According to r2SCAN with HSE06 band edges, a vacant N site in Ga2AlN3 [Imm2] (Wyckoff position 4d (0, 0.16, 0.76)) has a transition level above valence band (0/-1) of 3.54 eV and a transition level below conduction band (0/-1) of 0.22 eV.

According to r2SCAN, BiAuO2 [C2/m] has a bulk modulus of 59 GPa.

At the r2SCAN level, YVSb3 [Pbcm] shows a largest spin moment within a sphere of 2.02 μB, a mean spin splitting in the top 1 eV of filled states of 0.060 eV, a mean spin splitting in the bottom 1 eV of empty states of 0.086 eV, a largest spin polarisation of a current of 9 % and a best other order less best altermagnet of 1.7 meV per magnetic atom.

According to WC, W2MoGa2 [P4/mbm] has a density of states within about 0.2 eV of the Fermi level of 0.685 states/eV per atom.

According to r2SCAN+rVV10, hexagonal YSi2(11-20) covered by Ta(111) has a work of separation of 3.30 J/m², a shortest distance across of 2.64 Å and a contact potential of 0.117 eV.

At the SevenNet-0 (machine-learned potential) level, CaLu2AlO [P4/mmm] shows a lowest optical phonon at the zone centre (negative if imaginary) of 69.84 cm⁻¹.

According to PBEsol, Bi2ScAlO6 [R3] ((0001)-plane biaxial strain: -0.75%) (remark: without LO-TO splitting) has a highest zone-center phonon frequency of 704 cm⁻¹.

At the r2SCAN level, fluorite-type NbH2 [Fm-3m] shows a strongest Raman line of 1294 cm-1.

At the r2SCAN + spin-orbit coupling level, p-type carriers in K5Te3 [I4/m] (remark: The undoped crystal's own electrons and holes change the coefficient by 10 μV/K or more up to 10¹⁹ per cm³ at 300 K, up to 10²¹ at 600 K and up to 10²¹ at 900 K, and the second set's often at heavier doping and lower temperature too. Those values, of which some even have their sign reversed, hang on the gap, and on giving electrons and holes the same relaxation time. r2SCAN usually makes a gap too narrow. HSE06 gives these bands a gap of 0.75 eV; The holes are so heavy that they may hop rather than move in bands, which the calculation assumes) shows a Seebeck coefficient at 300 K (doping 1e+18 per cm³) of -467 μV/K, a Seebeck coefficient at 300 K (doping 1e+19 per cm³) of 401 μV/K, a Seebeck coefficient at 300 K (doping 1e+20 per cm³) of 304 μV/K and a Seebeck coefficient at 300 K (doping 1e+21 per cm³) of 106 μV/K.

According to r2SCAN, Ba2LaSbO6 [R-3] (temperature: 300 K) has a lattice thermal conductivity within one 100 nm grain (a) of 1.1 W/(m K), a lattice thermal conductivity within one 100 nm grain (b) of 1.1 W/(m K) and a lattice thermal conductivity within one 100 nm grain (c) of 1.2 W/(m K).

At the LDA level, AgKH2 [R3m] shows a hole mass (harmonic mean over directions) of 0.695 m_e.

According to r2SCAN, PrAlSi2 [P-3m1] has a states at the Fermi level per eV per atom of its element (Pr 5d) of 0.36, a states at the Fermi level per eV per atom of its element (Al 3p) of 0.10 and a states at the Fermi level per eV per atom of its element (Si 3p) of 0.14.